Simulation summary

r2SCAN predicts that Ta4Ru5Ge [P4/mmm] has a states at the Fermi level per eV per atom of its element (Ta 5d) of 0.87, a states at the Fermi level per eV per atom of its element (Ru 4d) of 0.58, a states at the Fermi level per eV per atom of its element (Ge 4s) of 0.11 and a states at the Fermi level per eV per atom of its element (Ge 4p) of 0.058. r²SCAN+rVV10 gives Ag2PbInBr8 [P2/m] a magnetisation of 0.025 T and a spin polarisation at Fermi level of -11 %.